formula	symmetry	system	measured	method	remark	result
LiBa2CuAs2	P-6m2	-	-	r2SCAN+rVV10	-	mean Bader effective charge Q_B of Li 0.85 e; mean Bader effective charge Q_B of Ba 1.28 e; mean Bader effective charge Q_B of Cu -0.06 e; mean Bader effective charge Q_B of As -1.68 e
FeTiV₄O₁₂	C2	-	-	hybrid DFT (HSE06)	-	magnitude of the largest Fe magnetic moment within atomic spheres 3.47 Bohr magnetons; magnitude of the largest V magnetic moment within atomic spheres 0.71 Bohr magnetons
CuAl₃As₂Se₂	P-4m2	holes	-	HSE06+SOC	-	maximum power factor per unit relaxation time (PF/τ) at 300 K 10 ×10¹⁰ W/(m K² s); maximum power factor per unit relaxation time (PF/τ) at 600 K 28 ×10¹⁰ W/(m K² s); maximum power factor per unit relaxation time (PF/τ) at 900 K 46 ×10¹⁰ W/(m K² s)
Ag₂CdGeTe₂Se₂	Fmm2	conduction electrons	-	r2SCAN+SOC	The undoped crystal's own electrons and holes change the coefficient by 10 μV/K or more up to 10¹⁸ per cm³ at 300 K, up to 10¹⁹ at 600 K and up to 10¹⁹ at 900 K, and the second set's often at heavier doping and lower temperature too. Those values hang on the gap, and on giving electrons and holes the same relaxation time. r2SCAN usually makes a gap too narrow. HSE06 gives these bands a gap of 0.41 eV	Seebeck coefficient S at T = 600 K and doping concentration 1e+18 cm⁻³ -47 μV/K; Seebeck coefficient S at T = 600 K and doping concentration 1e+19 cm⁻³ -102 μV/K; Seebeck coefficient S at T = 600 K and doping concentration 1e+20 cm⁻³ -91 μV/K
Co₂FeV₃(PO₄)₆	P1	-	-	r2SCAN+U shifted to the HSE06 gap	-	refractive index n (λ → ∞) 1.96; ion-clamped dielectric constant 3.83; n(589 nm) 1.67; birefringence Δn at long wavelengths 0.132; double refraction for 589 nm light 0.293; E_onset (direct absorption, α = 1/μm) 1.58 eV
SrGa₂Te₄	Cccm	-	-	DFT (r2SCAN)	no self-trapped carrier was found	self-trapping energy for holes 0.00 eV
HfZrRh₂Sb₂	R3m	-	-	DFT (r2SCAN)	-	highest longitudinal piezoelectric constant e 0.32 C m⁻²; longitudinal d_max 2.2 pC/N; maximum shear piezoelectric coefficient d 3.8 pC/N; hydrostatic d coefficient magnitude 0.0 pC/N; max. longitudinal piezo voltage constant g 11.6 mV m/N; max. coupling kt² 0.2 %
Nb2NiZn3	P63/mmc	-	-	DFT (r2SCAN)	-	Nb 4d orbital occupancy per atom 4.7; centre of gravity of the occupied Nb 4d states with respect to the Fermi energy -1.71 eV; Ni 3d orbital occupancy per atom 8.9; centre of gravity of the occupied Ni 3d states with respect to the Fermi energy -1.99 eV; Zn 3d orbital occupancy per atom 9.9; centre of gravity of the occupied Zn 3d states with respect to the Fermi energy -7.35 eV
Ta₂O₅–Ga₂O₃–TiO₂ glass (42.6 mol% Ta₂O₅, 21.3 mol% Ga₂O₃, 36.1 mol% TiO₂)	-	-	-	r2SCAN+rVV10	a learned potential made the glass	constant-volume specific heat (harmonic approximation, 100 K) 0.154 J/g·K; constant-volume specific heat (harmonic approximation, 150 K) 0.230 J/g·K; constant-volume specific heat (harmonic approximation, 200 K) 0.288 J/g·K; constant-volume specific heat (harmonic approximation, 250 K) 0.333 J/g·K; constant-volume specific heat (harmonic approximation, 300 K) 0.366 J/g·K; constant-volume specific heat (harmonic approximation, 400 K) 0.411 J/g·K
Ca₂NiPt₃Sb₄	P-4m2	-	-	DFT (r2SCAN)	-	Ca 3d projected DOS at the Fermi level (states/eV per Ca atom) 0.27; Ni 3d projected DOS at the Fermi level (states/eV per Ni atom) 0.93; Pt 5d projected DOS at the Fermi level (states/eV per Pt atom) 0.29; Sb 5s projected DOS at the Fermi level (states/eV per Sb atom) 0.067; Sb 5p projected DOS at the Fermi level (states/eV per Sb atom) 0.41
rock-salt SrO	-	-	static permittivity 13	DFT (PBEsol)	-	static k value 19.7
Tl4SiSe4	C2/c	-	-	r2SCAN+rVV10 shifted to the HSE06 gap	-	calculated absorption onset energy minus bandgap 0.26 eV; E_onset (direct absorption, α = 10/μm) 2.38 eV; direct absorption coefficient at 589 nm 1.9 per μm; ideal solar cell efficiency for a 0.5 μm thick absorber with direct absorption only 18.9 %
FeCuGe	P4/nmm	-	-	DFT (r2SCAN)	-	maximum ρλ over the transport axes 12.1 ×10⁻¹⁶ Ω m²; charge-current spin polarization P_j 48 %
BaCaAg4	P6/mmm	-	-	DFT (r2SCAN)	-	elastic stiffness constant C11 80.6 GPa; elastic stiffness constant C12 45.7 GPa; elastic stiffness constant C13 25.8 GPa; elastic stiffness constant C33 52.8 GPa; elastic stiffness constant C44 15.9 GPa
UNi8	I4/mmm	-	-	DFT (r2SCAN)	-	volume 11.6 Å³ per atom
CoSn₄Bi	C2/c	-	-	DFT (r2SCAN)	-	Fermi-level density of states g(E_F) in the presence of SOC 0.58 per eV per atom